[BEEF-vdW] ordered InAs₀.₂₅Sb₀.₇₅ (P3m1), neutral In on the Sb site (site 1 of 3), 32-atom host supercell: mean density of states in a window of roughly ±0.4 eV centred on EF = 0.182 states/eV per atom
[PBEsol] Cr3Se4 (P-1), neutral Se vacancy (4-fold site), 28-atom cell: mean density of states in a window of roughly ±0.4 eV centred on EF = 0.477 states/eV per atom, spin polarization near the Fermi level = -0.77 %, net spin magnetic moment per cell = 0.133 μB, highest spin magnetic moment among all atomic sites = 2.985 μB